DFT results

We ran the study of doping limits (r2SCAN+rVV10, against HSE06's band edges) on ZnBe2Te3 (space group Cc) and found that its depth of the n-type pinning level below the bottom of the conduction band is 0.86 eV, its lowest Fermi level attainable by p-type doping, referenced to the VBM is -0.84 eV and its lower of the n-type and p-type doping limits is -0.84 eV.
When SrCd2ZnSe4 (space group I-4, No. 82) is calculated with r2SCAN+rVV10, the net magnetization is 0.00 μB per atom.
We ran DFT-r2SCAN on SrCu2Ga3 (space group Cmcm, No. 63) and found that its electric field gradient Vzz at Sr is -3.34 ×10²¹ V/m², its asymmetry parameter of the electric field gradient at Sr is 0.92, its unsigned quadrupole coupling constant (QCC) of Sr is 24.6 MHz, its frequency of the uppermost Sr NQR line is 3.81 MHz, its electric field gradient Vzz at Cu is -1.83 ×10²¹ V/m² and its asymmetry parameter of the electric field gradient at Cu is 0.68.
We ran DFT-r2SCAN on PdSiS (space group Pca21) and found that its E above hull is 154 meV atom⁻¹, its atomization energy per atom is 4.47 eV atom⁻¹ and its crystal density is 5.61 g/cc.
When CB electrons in Ba2Al2O5 (space group Imma, No. 74) is calculated with HSE06 + spin-orbit coupling, the largest ratio of power factor to scattering time at room temperature is 2.8 ×10¹⁰ W/(m K² s), the largest ratio of power factor to scattering time at 600 K is 7.4 ×10¹⁰ W/(m K² s) and the largest ratio of power factor to scattering time at 900 K is 13 ×10¹⁰ W/(m K² s).
We ran DFT-PBEsol on Ba2Y2Ag2SeS5 (space group Cm, No. 8) and found that its transverse elastic wave velocity in the polycrystal is 2.376 km s⁻¹ and its θD from elastic constants is 273.2 K.
When the (31-1) surface of Ca2Hf3O8 (space group C2/m) (ending in O over O and HfO) is calculated with DFT-r2SCAN, the Δz of surface O (positive away from the slab center) is -0.01 angstrom.
We ran DFT-r2SCAN on Na2NiBeGa4As3 (space group R3m, No. 160) and found that its average volume per atom is 19.0 Å³/atom.
When SbGa2NAs2 (space group Imm2, No. 44) is calculated with rMS-RPBEl, the E_f is 0.16 eV atom⁻¹.
When Tl5SbS4Cl2 (space group Amm2) is calculated with r2SCAN + spin-orbit coupling, the spin-splitting energy ΔE (VB) is 0.00 meV and the magnitude of the conduction-band spin splitting is 0.00 meV.
When Ba4Bi3MgO12 (space group Im-3m) is calculated with DFT-r2SCAN, the electronic DOS at the Fermi energy is 0.084 per eV per atom.
When AlTi4N3(0001) (P63/mmc)/BAsO4(100) (I-4) is calculated with r2SCAN+rVV10 (remark: this method failed a lab check: work of separation), the work of separation is 4.95 J m-2.
When Nb5RuIr4 (space group P4/mmm, No. 123) is calculated with DFT-r2SCAN, the electric field gradient Vzz at Ru is 8.63 ×10²¹ V/m², the asymmetry parameter of the electric field gradient at Ru is 0.00, the unsigned quadrupole coupling constant (QCC) of Ru is 96.0 MHz and the frequency of the uppermost Ru NQR line is 28.8 MHz.
We ran DFT-r2SCAN on Na4NiMn3S8 (space group R-3m, No. 166) and found that its electric field gradient Vzz at Ni is 0.46 ×10²¹ V/m², its asymmetry parameter of the electric field gradient at Ni is 0.00, its unsigned quadrupole coupling constant (QCC) of Ni is 1.80 MHz, its frequency of the uppermost Ni NQR line is 0.902 MHz, its electric field gradient Vzz at Mn is -0.98 ×10²¹ V/m² and its asymmetry parameter of the electric field gradient at Mn is 0.99.
We ran r2SCAN+rVV10 on BaAu2S2 (103) (space group I41/amd, No. 141) (terminated by half a layer of Au, with S beneath, from the bulk band edges) and found that its conduction band minimum below the vacuum level is 3.12 eV.
We ran DFT-r2SCAN on La2Mg3Zn3Ge3 (space group P-62m, No. 189) and found that its E_f is -0.61 eV atom⁻¹.
We ran DFT-r2SCAN on Pt6Zn5Si (space group Immm, No. 71) and found that its imaginary part of the interband dielectric function at 3 eV is 12 and its imaginary part of the interband dielectric function at 5 eV is 6.7.
When SrCa2Ga3 (space group Cmmm, No. 65) is calculated with DFT-r2SCAN, the elastic constant C11 is 81.5 GPa, the elastic constant C12 is 5.0 GPa, the elastic constant C13 is 28.7 GPa, the elastic constant C22 is 83.0 GPa, the elastic constant C23 is 28.7 GPa and the elastic constant C33 is 56.8 GPa.
We ran DFT-HSE06 on Y2AtBr2 (space group C2/m) and found that its theoretical Eg^dir is 1.22 eV, its theoretical E_gap with SO coupling is 1.01 eV and its theoretical direct band gap with SOC is 1.22 eV.
When NiPtGe2 (space group P21/m, No. 11) is calculated with DFT-r2SCAN (remark: metallic, and in good metals electrons carry most of the heat), the Pugh's ductility index (B/G) is 2.37, the longitudinal sound velocity is 4.66 km s⁻¹, the shear wave velocity is 2.42 km s⁻¹, the average acoustic velocity is 2.71 km s⁻¹, the Debye temperature TD is 328 K and the κph,min is 0.87 W m-1 K-1.
We ran DFT-r2SCAN on CoPd5Cu2 (space group I4/mmm) and found that its occupation n_3d per Co atom is 7.5, its mean energy of the filled cobalt 3d states measured from the Fermi level is -2.99 eV, its occupation n_4d per Pd atom is 9.4, its mean energy of the filled palladium 4d states measured from the Fermi level is -2.82 eV, its occupation n_3d per Cu atom is 9.8 and its mean energy of the filled copper 3d states measured from the Fermi level is -2.31 eV.
When La3SbBiAs (space group C2/c, No. 15) (at 2 GPa) is calculated with PET-MAD-S 1.6 (machine-learned potential), the average volume per atom is 32.3 Å³/atom.
When Ga at a substitutional site (Ga(Si)) in BC8 Si (1 in 64) is calculated with WC (remark: doubtful: it includes the strain energy of another functional's geometry), the substitution energy E_sub is 0.31 eV.
We ran r2SCAN+rVV10 on C11H11ClN2O2S (space group P-1, No. 2) and found that its E above hull is 290 meV atom⁻¹, its atomization energy per atom is 4.80 eV atom⁻¹ and its crystal density is 1.58 g/cc.